Crystal  Space group  Method  Result
InScLiCa  F4̄3m  BEEF-vdW  wavenumber of the lowest-lying optical phonon at the Brillouin zone centre (negative if imaginary) 77.36 1/cm
Nb₂S₉  P1̄  r²SCAN+rVV10  rms vibrational amplitude of Nb in the a direction at 298 K 0.106 Å; rms displacement of Nb along the b axis at 298 K 0.105 Å; u_rms of Nb along c at 298 K 0.110 Å; rms vibrational amplitude of S in the a direction at 298 K 0.133 Å; rms displacement of S along the b axis at 298 K 0.133 Å; u_rms of S along c at 298 K 0.134 Å